rubidium silver zinc fluoride (RbAg2ZnF8) (space group P-1, No. 2) | DFT-r2SCAN | E above hull 75 meV atom⁻¹ | cohesive energy (E_coh) 3.11 eV/atom | D(EF) 0.32 per eV per atom | Sommerfeld parameter γ from the bare DOS at EF 9.0 mJ/(mol K²) | mass density 4.53 g cm⁻³
Zr2MnFe (space group Fm-3m) | DFT-r2SCAN | E above hull 126 meV atom⁻¹ | cohesive energy (E_coh) 4.83 eV/atom | D(EF) 1.08 per eV per atom | Sommerfeld parameter γ from the bare DOS at EF 10.24 mJ/(mol K²) | mass density 6.79 g cm⁻³
scandium palladium oxide (Sc3PdO) (space group Cmcm, No. 63) | DFT-r2SCAN | E above hull 44 meV atom⁻¹ | cohesive energy (E_coh) 5.47 eV/atom | D(EF) 0.77 per eV per atom | Sommerfeld parameter γ from the bare DOS at EF 9.05 mJ/(mol K²) | mass density 5.17 g cm⁻³
potassium lead oxide (KPb4O8) (space group Cm, No. 8) | DFT-r2SCAN | E above hull 20 meV atom⁻¹ | cohesive energy (E_coh) 3.78 eV/atom | D(EF) 0.11 per eV per atom | Sommerfeld parameter γ from the bare DOS at EF 3.4 mJ/(mol K²) | mass density 7.79 g cm⁻³ | ΔHf (incl. SOC) -1.022 eV/atom